Calculated properties

Q: What does r2SCAN give for CaAlGeF [P4/nmm]?
A: The isochoric molar heat capacity at 50 K is 18.4 J/(mol K), the isochoric molar heat capacity at 100 K is 50.4 J/(mol K), the isochoric molar heat capacity at 200 K is 81.2 J/(mol K), the isochoric molar heat capacity at 298 K is 90.4 J/(mol K), the isochoric molar heat capacity at 600 K is 97.2 J/(mol K) and the isochoric molar heat capacity at 1000 K is 98.8 J/(mol K).

Task: estimate the r2SCAN+rVV10 result for Sr₃In₂Bi₄ [Pnnm].
Answer: distance to the convex hull 7 meV per atom, E_coh 3.11 eV per atom, electronic density of states at the Fermi level N(E_F) 0.017 per eV per atom, γ_bare 0.36 mJ/(mol K²), density ρ 6.89 g/cm3 and formation energy with SOC -0.741 eV per atom

Q: What does r2SCAN+rVV10 give for NbNiTe2 [Pmna]?
A: The distance to the convex hull is 0.0 meV per atom, the E_coh is 4.67 eV per atom, the electronic density of states at the Fermi level N(E_F) is 0.49 per eV per atom, the γ_bare is 4.60 mJ/(mol K²), the density ρ is 7.42 g/cm3 and the formation energy with SOC is -0.487 eV per atom.

Q: What does PBEsol+DMFT give for La₃Rh₂InGa₂ [Amm2]?
A: The Sommerfeld constant is 14.192 mJ/(mol K²).

Task: estimate the r2SCAN+rVV10 result for RbDyZnTe₃ [Cmcm].
Answer: vibrational entropy at 50 K 55.2 J/(mol K), vibrational entropy at 100 K 128.4 J/(mol K), vibrational entropy at 200 K 222.6 J/(mol K), vibrational entropy at 298 K 280.2 J/(mol K), vibrational entropy at 600 K 383.4 J/(mol K) and vibrational entropy at 1000 K 459.6 J/(mol K)

Task: estimate the r2SCAN result for Nb₃RuPt₂ [Pmma].
Answer: distance to the convex hull 79 meV per atom, E_coh 6.66 eV per atom, electronic density of states at the Fermi level N(E_F) 0.74 per eV per atom, γ_bare 10.56 mJ/(mol K²), density ρ 13.19 g/cm3 and formation energy with SOC -0.494 eV per atom

Task: estimate the r2SCAN+rVV10 result for VWSe₂S₂ [P-6m2].
Answer: vibrational entropy at 50 K 12.0 J/(mol K), vibrational entropy at 100 K 43.2 J/(mol K), vibrational entropy at 200 K 107.4 J/(mol K), vibrational entropy at 298 K 157.2 J/(mol K), vibrational entropy at 600 K 255.0 J/(mol K) and vibrational entropy at 1000 K 330.0 J/(mol K)

Q: What does PET-MAD, harmonic, on a structure that the potential relaxed and DFT didn't give for Y₃WN₅ [P2₁/m]?
A: The upper edge divided by lower edge of the lowest-frequency gap in the phonon spectrum computed with a machine-learning force field (1 without a gap) is 1.02, the zero-point energy from a machine-learned potential is 65.2 meV per atom and the MLIP vibrational entropy S_vib at 298 K is 182.7 J/(mol K).

Task: estimate the PBEsol+DMFT result for LaRuPbSi [P2₁/m].
Answer: Sommerfeld constant 4.112 mJ/(mol K²)

Q: What does PBEsol+DMFT give for V6GaSb [Pm-3] (on the lattice of V6SnSb)?
A: The Sommerfeld constant is 46.704 mJ/(mol K²).

Q: What does r2SCAN give for Sr₂PdAuP₂ [P-6m2]?
A: The distance to the convex hull is 0.0 meV per atom, the E_coh is 4.08 eV per atom, the electronic density of states at the Fermi level N(E_F) is 0.18 per eV per atom, the γ_bare is 2.58 mJ/(mol K²), the density ρ is 6.63 g/cm3 and the formation energy with SOC is -1.101 eV per atom.

Q: What does PBEsol+DMFT give for Zr₂Nb₂CB₃ [Cmmm]?
A: The Sommerfeld constant is 4.960 mJ/(mol K²).